{"compound": "Na(110) bonded to CoSi(110) (FeSi structure)", "method": "r²SCAN+rVV10", "interface separation energy [J/m²]": 1.56, "effective work of adhesion min(W_sep, 2γ_metal) [J/m²]": 0.53, "contact angle [°]": 0, "equilibrium interfacial distance d_0 [angstrom]": 1.76}
{"compound": "Br2CaCl2Fr2", "space_group": "I4/mmm", "method": "HSE06", "theoretical direct band gap [eV]": 5.72, "theoretical E_g (with SOC) [eV]": 5.50, "theoretical lowest direct bandgap including spin-orbit interaction [eV]": 5.50}